Calculated properties

r2SCAN meta-GGA predicts that cubic Sm3Os4Ge13 (samarium osmium germanide) (Pm-3n) has a volume per atom of 18.7 Å³/atom. r2SCAN meta-GGA gives tetragonal LaCu2Zn2 intermetallic (I4/mmm) a volume per atom of 18.1 Å³/atom. DFT (PBEsol) gives trigonal TlGa4AlP6 (thallium gallium aluminum phosphide) (P3m1) a volume per atom of 21.2 Å³/atom. r2SCAN meta-GGA predicts that monoclinic Ga2 S1 Se2 (Cc) has a volume per atom of 24.4 Å³/atom. r2SCAN meta-GGA predicts that orthorhombic H1 Si1 Th1 (Cmcm) has a volume per atom of 16.7 Å³/atom. DFT (PBEsol) gives Ta2MoSi2 (P4/mbm) a volume per atom of 15.0 Å³/atom. HSE06 hybrid DFT gives monoclinic Ag3Ir7S12 (silver iridium sulfide) (C2/m) a volume per atom of 18.6 Å³/atom. r2SCAN meta-GGA predicts that orthorhombic CoPt4Cu2 intermetallic (Cmmm) has a volume per atom of 13.8 Å³/atom. r2SCAN meta-GGA predicts that trigonal Cd5 S1 Se5 Zn1 (P3m1) (-3% isotropic strain within the (0001) plane) has a volume per atom of 26.3 Å³/atom. vdW-DF-cx predicts that MgZn4S3Se2 (R3m) has a volume per atom of 22.0 Å³/atom. r2SCAN meta-GGA predicts that SrCa2(OH)F5 (R-3m) has a volume per atom of 13.7 Å³/atom. SOGGA11 predicts that orthorhombic Hg3 S1 Se2 (Cmc21) has a volume per atom of 31.3 Å³/atom.